Simulation summary

According to r²SCAN, the titanium copper silicide TiCuSi [P-62m] has a volume per atom of 14 Å³ per atom.
At the HSE06 level, the barium manganese titanium oxide Ba$_{2}$MnTiO$_{6}$ [R-3m] shows an electronic part of the relative permittivity (ε$_{el}$) of 5.31, a refractive index n of 2.30, an optical anisotropy Δn of 0.147, a below-bandgap Fresnel reflectance of 0.156 and an electronic polarizability of 18.4 Å³ per formula unit.
According to HSE06, the strontium magnesium oxide SrMgO$_{2}$ [P4/mmm] has a computed smallest direct gap of 3.534 eV and a harmonic mean of the directional hole effective masses of 1.002 m_e.
At the r²SCAN's bands fitted to HSE06's (with spin-orbit coupling) level, ordered In$_{0.5}$Al$_{0.5}$P [I-42d] (temperature: 300, bands: hse06, carriers: holes, doping: 19) shows a HSE06 band gap of the underlying bands, including spin–orbit coupling of 2.32 eV.
At the r²SCAN level, the cerium gallium germanide Ce$_{5}$Ga$_{2}$Ge [I4/mcm] shows a volume per atom of 27 Å³ per atom.
At the r²SCAN level, the strontium yttrium copper fluoride Sr$_{3}$Y$_{8}$CuF$_{32}$ [P1] shows a compression modulus of 69 GPa.
According to r²SCAN+SOC, the potassium copper niobium sulfide KCu$_{2}$NbS$_{4}$ [Ama2] has an intrinsic thermopower at 900 K of 237 μV/K.
According to r²SCAN, La2AgSi3 [Fmmm] has an unscreened free-carrier plasma energy ħω_p of 2.35 eV, a minimum unscreened plasma energy over polarizations of 2.21 eV, a lowest plasmon frequency of 13.50 eV, a solar absorptivity of the opaque material of 51 %, a daylight transmittance of a 10 nm film of 28 % and a width of the energy range where the principal components of Re ε differ in sign of 0.00 eV.
According to WC, Zr3In [Pmmm] has a softest optical mode frequency at q = 0 (negative if unstable) of 109.9 cm^-1.
At the r²SCAN level, Rb$_{2}$Cd$_{3}$(SO$_{4}$)$_{3}$(OH)$_{2}$·2H$_{2}$O [Cmc2$_{1}$] shows a first-neighbor distance r(H–O) of 0.97 Å, a first-neighbor distance r(S–O) of 1.47 Å, a first-neighbor distance r(Cd–O) of 2.26 Å and a first-neighbor distance r(Rb–O) of 2.96 Å.
At the r²SCAN level, PrZnSbO [P4/nmm] shows a strongest infrared line wavenumber of 320 cm^-1, an integrated intensity of the strongest infrared absorption band of 1591 km/mol, a sum of IR intensities of 3323 km/mol and a highest LO frequency of the IR-active modes of 504 cm^-1.
According to optB88-vdW, Rb$_{2}$Zn$_{2}$AsP [P-6m2] (1/1 superlattice) has a compression modulus of 34 GPa.
According to r²SCAN+rVV10, the palladium tantalum fluoride PdTaF$_{6}$ [C2/m] has an interlayer d-spacing of the bulk of 3.62 Å and a shortest interlayer contact distance d$_{min}$ of 2.81 Å.
At the r²SCAN level, intermetallic Pd$_{2}$AgAu [I4/mmm] shows a palladium electric field gradient (V$_{zz}$) of -2.41 ×10²¹ V/m², an electric field gradient asymmetry η at the palladium nucleus of 0.00, a magnitude of the Pd quadrupole coupling constant of 38.4 MHz, a max. NQR freq. (Pd) of 11.5 MHz and an electric field gradient asymmetry η at the silver nucleus of 0.00.
According to r²SCAN, intermetallic Ta$_{2}$VRu$_{3}$ [Cmmm] has a worst-axis ρ$_{0λ}$ of 29.7 ×10⁻¹⁶ Ω m².
According to r²SCAN, ZrRh4Zn3 [P4/mmm] has a compression modulus of 192 GPa.